Computed values

1. Ca2PtO4 [Cmmm], holes: r2SCAN with spin–orbit coupling Seebeck coefficient at 600 K and a carrier concentration of 1e+18 cm⁻³ 724 μV/K, Seebeck coefficient at 600 K and a carrier concentration of 1e+19 cm⁻³ 526 μV/K, Seebeck coefficient at 600 K and a carrier concentration of 1e+20 cm⁻³ 330 μV/K, Seebeck coefficient at 600 K and a carrier concentration of 1e+21 cm⁻³ 148 μV/K